MgNiCo3O8 (R-3m), temperature: 300 K / r2SCAN+U / phononic part of the thermal conductivity for heat flow along the crystallographic a axis 26 W m-1 K-1 / lattice thermal conductivity along the b axis 26 W m-1 K-1 / lattice thermal conductivity κ_l in the c direction 10 W m-1 K-1
GdZnAsO (P4/nmm), temperature: 300 K / r²SCAN / lattice contribution to the thermal conductivity 6.1 W m-1 K-1 / κ_L (isotopically pure) 6.1 W m-1 K-1 / lattice thermal conductivity at a grain size of 100 nm 4.3 W m-1 K-1 / lattice thermal diffusivity 2.9 mm²/s / C_V/V 2.13 MJ/(m³ K) / anharmonic phonon linewidth as a percentage of phonon frequency (weighted by heat capacity) 2.0
Sr2PtTiO6 (P2_1/c), temperature: 300 K / r²SCAN / phononic part of the thermal conductivity for heat flow along the crystallographic a axis 3.9 W m-1 K-1 / lattice thermal conductivity along the b axis 4.1 W m-1 K-1 / lattice thermal conductivity κ_l in the c direction 3.2 W m-1 K-1
K2SrP4O12 (I-4), temperature: 600 K / r²SCAN / lattice contribution to the thermal conductivity 0.69 W m-1 K-1 / κ_L (isotopically pure) 0.69 W m-1 K-1 / lattice thermal conductivity at a grain size of 100 nm 0.67 W m-1 K-1 / lattice thermal diffusivity 0.29 mm²/s / C_V/V 2.41 MJ/(m³ K) / anharmonic phonon linewidth as a percentage of phonon frequency (weighted by heat capacity) 7.4
La2ScInO6 (P2_1/c), temperature: 300 K / r²SCAN / phononic part of the thermal conductivity for heat flow along the crystallographic a axis 4.2 W m-1 K-1 / lattice thermal conductivity along the b axis 3.7 W m-1 K-1 / lattice thermal conductivity κ_l in the c direction 4.2 W m-1 K-1
Nd2CoPtO6 (P2_1/c), temperature: 600 K / r2SCAN+U / phononic part of the thermal conductivity for heat flow along the crystallographic a axis 2.8 W m-1 K-1 / lattice thermal conductivity along the b axis 2.6 W m-1 K-1 / lattice thermal conductivity κ_l in the c direction 3.2 W m-1 K-1
VPt3 (Pm-3m), temperature: 600 K / r²SCAN (remark: metallic, and in good metals electrons carry most of the heat; by PBEsol, their part is 46 W/(m K) at 300 K; the lattice part leaves out scattering by electrons, so may be too high) / lattice contribution to the thermal conductivity 3.0 W m-1 K-1 / κ_L (isotopically pure) 3.0 W m-1 K-1 / lattice thermal conductivity at a grain size of 100 nm 2.5 W m-1 K-1 / lattice thermal diffusivity 1.1 mm²/s / C_V/V 2.77 MJ/(m³ K) / anharmonic phonon linewidth as a percentage of phonon frequency (weighted by heat capacity) 2.8
La2TiS5 (Pnma), temperature: 600 K / r²SCAN / lattice contribution to the thermal conductivity 1.2 W m-1 K-1 / κ_L (isotopically pure) 1.2 W m-1 K-1 / lattice thermal conductivity at a grain size of 100 nm 1.1 W m-1 K-1 / lattice thermal diffusivity 0.63 mm²/s / C_V/V 1.91 MJ/(m³ K) / anharmonic phonon linewidth as a percentage of phonon frequency (weighted by heat capacity) 4.3
Na6O(SO4)2 (Fm-3m), temperature: 300 K / r²SCAN / lattice contribution to the thermal conductivity 3.0 W m-1 K-1 / κ_L (isotopically pure) 3.0 W m-1 K-1 / lattice thermal conductivity at a grain size of 100 nm 2.6 W m-1 K-1 / lattice thermal diffusivity 1.3 mm²/s / C_V/V 2.32 MJ/(m³ K) / anharmonic phonon linewidth as a percentage of phonon frequency (weighted by heat capacity) 3.1
Cu2In2Se3S (C2), temperature: 300 K / r²SCAN / phononic part of the thermal conductivity for heat flow along the crystallographic a axis 6.2 W m-1 K-1 / lattice thermal conductivity along the b axis 5.7 W m-1 K-1 / lattice thermal conductivity κ_l in the c direction 5.8 W m-1 K-1
BaSrNI (R-3m), temperature: 300 K / r2SCAN+rVV10 / phononic part of the thermal conductivity for heat flow along the crystallographic a axis 2.4 W m-1 K-1 / lattice thermal conductivity along the b axis 2.4 W m-1 K-1 / lattice thermal conductivity κ_l in the c direction 1.8 W m-1 K-1
Pr2O2Se (P-3m1), temperature: 600 K / r²SCAN / lattice contribution to the thermal conductivity 6.1 W m-1 K-1 / κ_L (isotopically pure) 6.2 W m-1 K-1 / lattice thermal conductivity at a grain size of 100 nm 4.5 W m-1 K-1 / lattice thermal diffusivity 3.1 mm²/s / C_V/V 1.99 MJ/(m³ K) / anharmonic phonon linewidth as a percentage of phonon frequency (weighted by heat capacity) 3.1
La3ONSe2 (C2/m), temperature: 300 K / r²SCAN / phononic part of the thermal conductivity for heat flow along the crystallographic a axis 2.2 W m-1 K-1 / lattice thermal conductivity along the b axis 3.8 W m-1 K-1 / lattice thermal conductivity κ_l in the c direction 1.8 W m-1 K-1
K2Zr(IO3)6 (R-3), temperature: 300 K / r²SCAN / lattice contribution to the thermal conductivity 1.3 W m-1 K-1 / κ_L (isotopically pure) 1.3 W m-1 K-1 / lattice thermal conductivity at a grain size of 100 nm 1.1 W m-1 K-1 / lattice thermal diffusivity 0.62 mm²/s / C_V/V 2.02 MJ/(m³ K) / anharmonic phonon linewidth as a percentage of phonon frequency (weighted by heat capacity) 3.2
Mg3ZnO4 (Cm), at 300 K / r²SCAN / lattice contribution to the thermal conductivity 35 W m-1 K-1 / κ_L (isotopically pure) 37 W m-1 K-1 / lattice thermal conductivity at a grain size of 100 nm 19 W m-1 K-1 / lattice thermal diffusivity 13 mm²/s / C_V/V 2.61 MJ/(m³ K) / anharmonic phonon linewidth as a percentage of phonon frequency (weighted by heat capacity) 0.66
Sr4CoTaO8 (Cmmm), temperature: 300 K / r2SCAN+U / lattice contribution to the thermal conductivity 6.6 W m-1 K-1 / κ_L (isotopically pure) 6.6 W m-1 K-1 / lattice thermal conductivity at a grain size of 100 nm 4.3 W m-1 K-1 / lattice thermal diffusivity 2.6 mm²/s / C_V/V 2.49 MJ/(m³ K) / anharmonic phonon linewidth as a percentage of phonon frequency (weighted by heat capacity) 1.8
BaCu(TeO3)2 (C2/c), temperature: 300 K / r²SCAN / phononic part of the thermal conductivity for heat flow along the crystallographic a axis 1.4 W m-1 K-1 / lattice thermal conductivity along the b axis 2.2 W m-1 K-1 / lattice thermal conductivity κ_l in the c direction 1.9 W m-1 K-1
ScGa2MoO6 (C2/c), temperature: 300 K / r2SCAN+U / lattice contribution to the thermal conductivity 21 W m-1 K-1 / κ_L (isotopically pure) 21 W m-1 K-1 / lattice thermal conductivity at a grain size of 100 nm 9.3 W m-1 K-1 / lattice thermal diffusivity 7.9 mm²/s / C_V/V 2.60 MJ/(m³ K) / anharmonic phonon linewidth as a percentage of phonon frequency (weighted by heat capacity) 0.79
Ba3MnSb2O9 (C2/c), temperature: 300 K / r2SCAN+U / phononic part of the thermal conductivity for heat flow along the crystallographic a axis 1.7 W m-1 K-1 / lattice thermal conductivity along the b axis 1.7 W m-1 K-1 / lattice thermal conductivity κ_l in the c direction 1.8 W m-1 K-1
Cu2ZnO4 (I4_1/a), temperature: 300 K / r²SCAN / phononic part of the thermal conductivity for heat flow along the crystallographic a axis 8.3 W m-1 K-1 / lattice thermal conductivity along the b axis 8.3 W m-1 K-1 / lattice thermal conductivity κ_l in the c direction 10 W m-1 K-1
Sr2TeI2 (P-3m1), temperature: 300 K / r2SCAN+rVV10 / lattice contribution to the thermal conductivity 1.9 W m-1 K-1 / κ_L (isotopically pure) 1.9 W m-1 K-1 / lattice thermal conductivity at a grain size of 100 nm 1.4 W m-1 K-1 / lattice thermal diffusivity 2.0 mm²/s / C_V/V 0.97 MJ/(m³ K) / anharmonic phonon linewidth as a percentage of phonon frequency (weighted by heat capacity) 1.4
ZrNCl (R-3m), temperature: 600 K / r2SCAN+rVV10 / lattice contribution to the thermal conductivity 6.7 W m-1 K-1 / κ_L (isotopically pure) 6.9 W m-1 K-1 / lattice thermal conductivity at a grain size of 100 nm 5.2 W m-1 K-1 / lattice thermal diffusivity 3.0 mm²/s / C_V/V 2.25 MJ/(m³ K) / anharmonic phonon linewidth as a percentage of phonon frequency (weighted by heat capacity) 2.0
La3CrWO6S3 (P6_3/m), temperature: 300 K / r²SCAN / lattice contribution to the thermal conductivity 3.4 W m-1 K-1 / κ_L (isotopically pure) 3.5 W m-1 K-1 / lattice thermal conductivity at a grain size of 100 nm 2.6 W m-1 K-1 / lattice thermal diffusivity 1.5 mm²/s / C_V/V 2.23 MJ/(m³ K) / anharmonic phonon linewidth as a percentage of phonon frequency (weighted by heat capacity) 1.8
Li2ZnW2O8 (P-1), temperature: 600 K / r²SCAN / phononic part of the thermal conductivity for heat flow along the crystallographic a axis 2.0 W m-1 K-1 / lattice thermal conductivity along the b axis 1.7 W m-1 K-1 / lattice thermal conductivity κ_l in the c direction 1.8 W m-1 K-1
Sr2Bi2O2Te3 (C2/m), temperature: 300 K / r2SCAN+rVV10 / lattice contribution to the thermal conductivity 1.6 W m-1 K-1 / κ_L (isotopically pure) 1.6 W m-1 K-1 / lattice thermal conductivity at a grain size of 100 nm 1.3 W m-1 K-1 / lattice thermal diffusivity 1.1 mm²/s / C_V/V 1.39 MJ/(m³ K) / anharmonic phonon linewidth as a percentage of phonon frequency (weighted by heat capacity) 1.9
CuAu-ordered In0.5Ga0.5P (P-4m2), temperature: 300 K / r²SCAN / phononic part of the thermal conductivity for heat flow along the crystallographic a axis 63 W m-1 K-1 / lattice thermal conductivity along the b axis 63 W m-1 K-1 / lattice thermal conductivity κ_l in the c direction 53 W m-1 K-1
gamma-orthorhombic B, temperature: 300 K / r²SCAN / lattice contribution to the thermal conductivity 40 W m-1 K-1 / κ_L (isotopically pure) 43 W m-1 K-1 / lattice thermal conductivity at a grain size of 100 nm 16 W m-1 K-1 / lattice thermal diffusivity 15 mm²/s / C_V/V 2.68 MJ/(m³ K) / anharmonic phonon linewidth as a percentage of phonon frequency (weighted by heat capacity) 0.62 [experimental value: B (phase not stated): thermal conductivity 27.5 W/(m K) (300 K)]
BaMn2Sb2 (I4/mmm), temperature: 300 K / r2SCAN+rVV10 / phononic part of the thermal conductivity for heat flow along the crystallographic a axis 3.2 W m-1 K-1 / lattice thermal conductivity along the b axis 3.2 W m-1 K-1 / lattice thermal conductivity κ_l in the c direction 1.7 W m-1 K-1
Ni2CrTi3(PO4)6 (R3), temperature: 300 K / r2SCAN+U / lattice contribution to the thermal conductivity 3.3 W m-1 K-1 / κ_L (isotopically pure) 3.3 W m-1 K-1 / lattice thermal conductivity at a grain size of 100 nm 2.5 W m-1 K-1 / lattice thermal diffusivity 1.5 mm²/s / C_V/V 2.25 MJ/(m³ K) / anharmonic phonon linewidth as a percentage of phonon frequency (weighted by heat capacity) 2.1
phi-Mn3Al10, temperature: 600 K / r²SCAN (remark: metallic, and in good metals electrons carry most of the heat; the lattice part leaves out scattering by electrons, so may be too high) / phononic part of the thermal conductivity for heat flow along the crystallographic a axis 3.0 W m-1 K-1 / lattice thermal conductivity along the b axis 3.0 W m-1 K-1 / lattice thermal conductivity κ_l in the c direction 3.0 W m-1 K-1
CaScAlSiO6 (P2_1/c), temperature: 300 K / r²SCAN / phononic part of the thermal conductivity for heat flow along the crystallographic a axis 6.6 W m-1 K-1 / lattice thermal conductivity along the b axis 4.9 W m-1 K-1 / lattice thermal conductivity κ_l in the c direction 5.3 W m-1 K-1
PdInTaO6 (P4_2nm), temperature: 300 K / r²SCAN / phononic part of the thermal conductivity for heat flow along the crystallographic a axis 16 W m-1 K-1 / lattice thermal conductivity along the b axis 16 W m-1 K-1 / lattice thermal conductivity κ_l in the c direction 17 W m-1 K-1